Calculated properties

r2SCAN+rVV10 with HSE06 band edges gives SnO on HfS2 a band offset CBM(SnO) − CBM(HfS$_{2}$) of 2.59 eV.
r2SCAN+rVV10 with HSE06 band edges gives monolayer WSSe stacked on monolayer GeSe a band offset CBM(WSSe) − CBM(GeSe) of -0.163 eV.